C6H8CuN10O2 (P2_1/c); r2SCAN+rVV10; hull distance 230 meV per atom; cohesive energy per atom 4.67 eV per atom; density 2.13 g/cc
ScAlCr2O6 (R3); r2SCAN+U; ratio of bulk to shear moduli (K/G) 1.94; longitudinal sound velocity vL 9.15 km s⁻¹; transverse sound velocity 5.06 km s⁻¹; Debye velocity 5.64 km s⁻¹; Debye temp. 782 K; minimum lattice thermal conductivity 2.3 W m⁻¹ K⁻¹
ZnInAlO4 (R3m); r2SCAN; shear modulus of elasticity 69 GPa; Young's modulus E 185 GPa
Sr2Pt3AuBi4 (P-4m2); r2SCAN+rVV10; n(Pt 5d) per atom summed over filled states 9.2; normalized first moment of the occupied Pt 5d projected density of states about EF -3.14 eV; n(Au 5d) per atom summed over filled states 9.7; normalized first moment of the occupied Au 5d projected density of states about EF -4.83 eV; n(Bi 6s) per atom summed over filled states 1.8; normalized first moment of the occupied Bi 6s projected density of states about EF -11.28 eV
Mg2NiIrO6 (P2_1/c); r2SCAN; bulk modulus K 157 GPa
matlockite-type BaClF (P4/nmm), electrons; r2SCAN+SOC; 300 K Seebeck coefficient when doped to 1e+18 carriers per cubic centimeter -424 μV K⁻¹; 300 K Seebeck coefficient when doped to 1e+19 carriers per cubic centimeter -232 μV K⁻¹; 300 K Seebeck coefficient when doped to 1e+20 carriers per cubic centimeter -79 μV K⁻¹
beta-W, +0.75% biaxial strain in the (001) plane; PBEsol; minimum optical phonon frequency ω_min at the Γ point (imaginary modes negative) 97.16 1/cm
SrCuTeF (P4/nmm), V_{Te} center; r2SCAN with HSE06 band edges (remark: further charges may be stable); ZPL (h⁺ capture at q = -1) 1.82 eV; relaxation energy for hole capture in charge state -1 0.53 eV; mean phonon energy of the q → q + 1 hole-capture transition with q = -1 12 meV; lower-bound estimate of the Huang–Rhys parameter S for hole trapping in charge state -1 43.8; crossing-point barrier for nonradiative multiphonon hole capture by the center in charge state -1 0.79 eV; peak photon energy emitted if hole capture by the -1 charge state is radiative 1.29 eV
Zr3MnOs2 (P4/mmm); r2SCAN; V/N 18 Å³ per atom
Ba3SiO (Imma); r2SCAN+rVV10; formation energy from the elements -1.4 eV per atom
Ba2CaC6O6N6 (R-3), Er on Ca's site; r2SCAN with HSE06 band edges; unpaired electron count excluding 4f shells at charge +1 0.00; unpaired electron count excluding 4f shells at charge 0 1; unpaired electron count excluding 4f shells at charge -1 0.00; unpaired electron count excluding 4f shells at charge -3 0.00
Cr2NiIr2 (C2/m); r2SCAN; principal EFG component Vzz at the Cr site -0.55 ×10²¹ V/m²; ηQ(Cr) 0.69; modulus of the chromium nuclear quadrupole coupling e²Qq/h 2.01 MHz; Cr NQR frequency ν_NQR (highest line) 1.08 MHz; principal EFG component Vzz at the Ni site 1.66 ×10²¹ V/m²; ηQ(Ni) 0.41
orthorhombic BeSiN2, Sn_{Si} center, 1 in 8; r2SCAN; substitution energy E_sub 4.6 eV
CuAlOTe (P4/nmm); r2SCAN; magnitude of the spin polarisation of the Fermi-level density of states 37 %
TaNbCN (Pmn2_1); r2SCAN; D(E) averaged from about 0.2 eV below to about 0.2 eV above EF 0.344 states/eV per atom
Sr3ScAl2O8 (C2/c); r2SCAN; principal EFG component Vzz at the Sc site 4.26 ×10²¹ V/m²; ηQ(Sc) 0.45; modulus of the scandium nuclear quadrupole coupling e²Qq/h 22.6 MHz; Sc NQR frequency ν_NQR (highest line) 4.75 MHz; principal EFG component Vzz at the Al site -0.76 ×10²¹ V/m²; ηQ(Al) 0.28